DFT results

chalcopyrite BeSnAs$_{2}$, electron carriers; HSE06+SOC; S at carrier concentration 1e+18 cm⁻³ and T = 300 K -443 μV/K; S at carrier concentration 1e+19 cm⁻³ and T = 300 K -250 μV/K; S at carrier concentration 1e+20 cm⁻³ and T = 300 K -94 μV/K; S at carrier concentration 1e+21 cm⁻³ and T = 300 K -52 μV/K
Ca$_{6}$SnO$_{8}$ in Fm$\bar{3}$m, valence-band holes; r2SCAN+SOC; S at carrier concentration 1e+18 cm⁻³ and T = 300 K 745 μV/K; S at carrier concentration 1e+19 cm⁻³ and T = 300 K 547 μV/K; S at carrier concentration 1e+20 cm⁻³ and T = 300 K 356 μV/K; S at carrier concentration 1e+21 cm⁻³ and T = 300 K 196 μV/K
HfP2 in Pnma, holes; r2SCAN+SOC (remark: The undoped crystal's own electrons and holes change the coefficient by 10 μV/K or more up to 10²¹ per cm³ at 300 K, up to 10²¹ at 600 K and up to 10²¹ at 900 K, and the second set's often at heavier doping and lower temperature too. Those values, of which some even have their sign reversed, hang on the overlap, and on giving electrons and holes the same relaxation time. r2SCAN can close a real gap. HSE06 gives these bands no gap); S at carrier concentration 1e+18 cm⁻³ and T = 300 K 0 μV/K; S at carrier concentration 1e+19 cm⁻³ and T = 300 K 0 μV/K; S at carrier concentration 1e+20 cm⁻³ and T = 300 K 0 μV/K; S at carrier concentration 1e+21 cm⁻³ and T = 300 K 1 μV/K
LaNb$_{3}$O$_{9}$ in P2$_{1}$/m, valence-band holes; r2SCAN+SOC (remark: The holes are so heavy that they may hop rather than move in bands, which the calculation assumes); S at carrier concentration 1e+18 cm⁻³ and T = 300 K 772 μV/K; S at carrier concentration 1e+19 cm⁻³ and T = 300 K 574 μV/K; S at carrier concentration 1e+20 cm⁻³ and T = 300 K 375 μV/K
CsLaNb$_{2}$O$_{7}$ in P4/mmm, valence-band holes; r2SCAN+SOC; S at carrier concentration 1e+18 cm⁻³ and T = 300 K 697 μV/K; S at carrier concentration 1e+19 cm⁻³ and T = 300 K 498 μV/K; S at carrier concentration 1e+20 cm⁻³ and T = 300 K 301 μV/K; S at carrier concentration 1e+21 cm⁻³ and T = 300 K 118 μV/K
Ga2Se2S in Cc, electrons; HSE06+SOC; S at carrier concentration 1e+18 cm⁻³ and T = 300 K -300 μV/K; S at carrier concentration 1e+19 cm⁻³ and T = 300 K -126 μV/K; S at carrier concentration 1e+20 cm⁻³ and T = 300 K -34 μV/K
sanbornite (BaSi$_{2}$O$_{5}$), electron carriers; HSE06+SOC; S at carrier concentration 1e+18 cm⁻³ and T = 300 K -400 μV/K; S at carrier concentration 1e+19 cm⁻³ and T = 300 K -210 μV/K; S at carrier concentration 1e+20 cm⁻³ and T = 300 K -68 μV/K
BaSn$_{2}$O$_{3}$ in C2/c, electron carriers; r2SCAN+SOC; S at carrier concentration 1e+18 cm⁻³ and T = 300 K -581 μV/K; S at carrier concentration 1e+19 cm⁻³ and T = 300 K -383 μV/K; S at carrier concentration 1e+20 cm⁻³ and T = 300 K -186 μV/K; S at carrier concentration 1e+21 cm⁻³ and T = 300 K -32 μV/K
Dy2O2Te in I4/mmm, holes; hybrid DFT (HSE06); S at carrier concentration 1e+18 cm⁻³ and T = 300 K 612 μV/K; S at carrier concentration 1e+19 cm⁻³ and T = 300 K 414 μV/K; S at carrier concentration 1e+20 cm⁻³ and T = 300 K 219 μV/K; S at carrier concentration 1e+21 cm⁻³ and T = 300 K 53 μV/K
L12 LuAl$_{3}$ in Pm$\bar{3}$m, valence-band holes; r2SCAN+SOC (remark: The undoped crystal's own electrons and holes change the coefficient by 10 μV/K or more up to 10²¹ per cm³ at 300 K, up to 10²¹ at 600 K and up to 10²¹ at 900 K, and the second set's often at heavier doping and lower temperature too. Those values, of which some even have their sign reversed, hang on the overlap, and on giving electrons and holes the same relaxation time. r2SCAN can close a real gap. HSE06 gives these bands no gap); S at carrier concentration 1e+18 cm⁻³ and T = 300 K 0 μV/K; S at carrier concentration 1e+19 cm⁻³ and T = 300 K 0 μV/K; S at carrier concentration 1e+20 cm⁻³ and T = 300 K 0 μV/K; S at carrier concentration 1e+21 cm⁻³ and T = 300 K 0 μV/K
NaScS$_{2}$ in R$\bar{3}$m, valence-band holes; HSE06+SOC; S at carrier concentration 1e+18 cm⁻³ and T = 300 K 514 μV/K; S at carrier concentration 1e+19 cm⁻³ and T = 300 K 322 μV/K; S at carrier concentration 1e+20 cm⁻³ and T = 300 K 164 μV/K; S at carrier concentration 1e+21 cm⁻³ and T = 300 K 45 μV/K
KPF$_{6}$ in R$\bar{3}$, electron carriers; HSE06+SOC; S at carrier concentration 1e+18 cm⁻³ and T = 300 K -425 μV/K; S at carrier concentration 1e+19 cm⁻³ and T = 300 K -233 μV/K; S at carrier concentration 1e+20 cm⁻³ and T = 300 K -80 μV/K
SrSnSiO5 in C2/c, holes; r2SCAN+SOC; S at carrier concentration 1e+18 cm⁻³ and T = 300 K 697 μV/K; S at carrier concentration 1e+19 cm⁻³ and T = 300 K 498 μV/K; S at carrier concentration 1e+20 cm⁻³ and T = 300 K 300 μV/K; S at carrier concentration 1e+21 cm⁻³ and T = 300 K 106 μV/K
YAgOTe in P4/nmm, electron carriers; HSE06+SOC; S at carrier concentration 1e+18 cm⁻³ and T = 300 K -404 μV/K; S at carrier concentration 1e+19 cm⁻³ and T = 300 K -247 μV/K; S at carrier concentration 1e+20 cm⁻³ and T = 300 K -181 μV/K; S at carrier concentration 1e+21 cm⁻³ and T = 300 K -88 μV/K
Ba$_{3}$SrSi$_{8}$O$_{8}$N$_{8}$ in P1, valence-band holes; r2SCAN+SOC; S at carrier concentration 1e+18 cm⁻³ and T = 300 K 608 μV/K; S at carrier concentration 1e+19 cm⁻³ and T = 300 K 410 μV/K; S at carrier concentration 1e+20 cm⁻³ and T = 300 K 214 μV/K; S at carrier concentration 1e+21 cm⁻³ and T = 300 K 65 μV/K
As$_{2}$SO$_{6}$ in P2$_{1}$2$_{1}$2, valence-band holes; HSE06+SOC; S at carrier concentration 1e+18 cm⁻³ and T = 300 K 562 μV/K; S at carrier concentration 1e+19 cm⁻³ and T = 300 K 364 μV/K; S at carrier concentration 1e+20 cm⁻³ and T = 300 K 177 μV/K; S at carrier concentration 1e+21 cm⁻³ and T = 300 K 59 μV/K
pyrochlore Y$_{2}$Hf$_{2}$O$_{7}$, valence-band holes; r2SCAN+SOC; S at carrier concentration 1e+18 cm⁻³ and T = 300 K 595 μV/K; S at carrier concentration 1e+19 cm⁻³ and T = 300 K 399 μV/K; S at carrier concentration 1e+20 cm⁻³ and T = 300 K 221 μV/K; S at carrier concentration 1e+21 cm⁻³ and T = 300 K 123 μV/K
BaS4O13 in C2/c, holes; r2SCAN+SOC (remark: The holes are so heavy that they may hop rather than move in bands, which the calculation assumes); S at carrier concentration 1e+18 cm⁻³ and T = 300 K 779 μV/K; S at carrier concentration 1e+19 cm⁻³ and T = 300 K 581 μV/K; S at carrier concentration 1e+20 cm⁻³ and T = 300 K 382 μV/K; S at carrier concentration 1e+21 cm⁻³ and T = 300 K 180 μV/K
BaSr$_{4}$O$_{5}$ in C2/m, valence-band holes; HSE06+SOC; S at carrier concentration 1e+18 cm⁻³ and T = 300 K 698 μV/K; S at carrier concentration 1e+19 cm⁻³ and T = 300 K 501 μV/K; S at carrier concentration 1e+20 cm⁻³ and T = 300 K 309 μV/K; S at carrier concentration 1e+21 cm⁻³ and T = 300 K 152 μV/K
La$_{2}$H$_{5}$ in I4$_{1}$/amd, electron carriers; HSE06+SOC; S at carrier concentration 1e+18 cm⁻³ and T = 300 K -3 μV/K; S at carrier concentration 1e+19 cm⁻³ and T = 300 K -3 μV/K; S at carrier concentration 1e+20 cm⁻³ and T = 300 K -3 μV/K; S at carrier concentration 1e+21 cm⁻³ and T = 300 K -6 μV/K
LaSc(BO$_{3}$)$_{2}$ in R$\bar{3}$, valence-band holes; r2SCAN+SOC; S at carrier concentration 1e+18 cm⁻³ and T = 300 K 724 μV/K; S at carrier concentration 1e+19 cm⁻³ and T = 300 K 526 μV/K; S at carrier concentration 1e+20 cm⁻³ and T = 300 K 331 μV/K; S at carrier concentration 1e+21 cm⁻³ and T = 300 K 158 μV/K
RhSnTe in P2$_{1}$/c, valence-band holes; r2SCAN+SOC (remark: The undoped crystal's own electrons and holes change the coefficient by 10 μV/K or more up to 10¹⁸ per cm³ at 300 K, up to 10¹⁹ at 600 K and up to 10²⁰ at 900 K, and the second set's often at heavier doping and lower temperature too. Those values hang on the gap, and on giving electrons and holes the same relaxation time. r2SCAN usually makes a gap too narrow. HSE06 gives these bands a gap of 0.49 eV); S at carrier concentration 1e+18 cm⁻³ and T = 300 K 395 μV/K; S at carrier concentration 1e+19 cm⁻³ and T = 300 K 229 μV/K; S at carrier concentration 1e+20 cm⁻³ and T = 300 K 122 μV/K; S at carrier concentration 1e+21 cm⁻³ and T = 300 K 51 μV/K
Cd$_{4}$ZnSe$_{5}$ in R3m, electron carriers; r2SCAN+SOC; S at carrier concentration 1e+18 cm⁻³ and T = 300 K -209 μV/K; S at carrier concentration 1e+19 cm⁻³ and T = 300 K -70 μV/K
delafossite CuScO2 in R-3m, holes; HSE06+SOC; S at carrier concentration 1e+18 cm⁻³ and T = 300 K 794 μV/K; S at carrier concentration 1e+19 cm⁻³ and T = 300 K 596 μV/K; S at carrier concentration 1e+20 cm⁻³ and T = 300 K 397 μV/K; S at carrier concentration 1e+21 cm⁻³ and T = 300 K 200 μV/K
Na$_{2}$W$_{4}$O$_{13}$ in C2/m, valence-band holes; HSE06+SOC; S at carrier concentration 1e+18 cm⁻³ and T = 300 K 698 μV/K; S at carrier concentration 1e+19 cm⁻³ and T = 300 K 499 μV/K; S at carrier concentration 1e+20 cm⁻³ and T = 300 K 300 μV/K; S at carrier concentration 1e+21 cm⁻³ and T = 300 K 97 μV/K
Hf$_{2}$ZrGeO$_{8}$ in I$\bar{4}$2m, electron carriers; r2SCAN+SOC; S at carrier concentration 1e+18 cm⁻³ and T = 300 K -743 μV/K; S at carrier concentration 1e+19 cm⁻³ and T = 300 K -545 μV/K; S at carrier concentration 1e+20 cm⁻³ and T = 300 K -350 μV/K; S at carrier concentration 1e+21 cm⁻³ and T = 300 K -169 μV/K
Ca$_{3}$UO$_{6}$ in R$\bar{3}$, electron carriers; r2SCAN+SOC (remark: The electrons are so heavy that they may hop rather than move in bands, which the calculation assumes); S at carrier concentration 1e+18 cm⁻³ and T = 300 K -805 μV/K; S at carrier concentration 1e+19 cm⁻³ and T = 300 K -607 μV/K; S at carrier concentration 1e+20 cm⁻³ and T = 300 K -408 μV/K; S at carrier concentration 1e+21 cm⁻³ and T = 300 K -204 μV/K
BiGaZrO$_{5}$ in C2/c, valence-band holes; r2SCAN+SOC; S at carrier concentration 1e+18 cm⁻³ and T = 300 K 517 μV/K; S at carrier concentration 1e+19 cm⁻³ and T = 300 K 321 μV/K; S at carrier concentration 1e+20 cm⁻³ and T = 300 K 145 μV/K; S at carrier concentration 1e+21 cm⁻³ and T = 300 K 74 μV/K
YHSe in P$\bar{6}$m2, electron carriers; r2SCAN+SOC; S at carrier concentration 1e+18 cm⁻³ and T = 300 K -340 μV/K; S at carrier concentration 1e+19 cm⁻³ and T = 300 K -157 μV/K; S at carrier concentration 1e+20 cm⁻³ and T = 300 K -55 μV/K
3R-MoSeS in R3m, valence-band holes; HSE06+SOC; S at carrier concentration 1e+18 cm⁻³ and T = 300 K 459 μV/K; S at carrier concentration 1e+19 cm⁻³ and T = 300 K 265 μV/K; S at carrier concentration 1e+20 cm⁻³ and T = 300 K 100 μV/K; S at carrier concentration 1e+21 cm⁻³ and T = 300 K 28 μV/K
ZnIn$_{3}$AsSe$_{4}$ in P1, electron carriers; HSE06+SOC; S at carrier concentration 1e+18 cm⁻³ and T = 300 K -235 μV/K; S at carrier concentration 1e+19 cm⁻³ and T = 300 K -83 μV/K; S at carrier concentration 1e+20 cm⁻³ and T = 300 K -23 μV/K
C$_{5}$H$_{5}$N$_{2}$NaO$_{4}$ in P$\bar{1}$, electron carriers; HSE06+SOC (remark: The electrons are so heavy that they may hop rather than move in bands, which the calculation assumes); S at carrier concentration 1e+18 cm⁻³ and T = 300 K -722 μV/K; S at carrier concentration 1e+19 cm⁻³ and T = 300 K -524 μV/K; S at carrier concentration 1e+20 cm⁻³ and T = 300 K -325 μV/K; S at carrier concentration 1e+21 cm⁻³ and T = 300 K -132 μV/K